DFT results

Crystal	System	Method	Maximum S²σ/τ at 300 K [×10¹⁰ W/(m K² s)]	Maximum S²σ/τ at 600 K [×10¹⁰ W/(m K² s)]	Maximum S²σ/τ at 900 K [×10¹⁰ W/(m K² s)]
PbSb2O6-type strontium metaantimonate	mobile electrons	HSE06 + SOC	2.7	7.5	13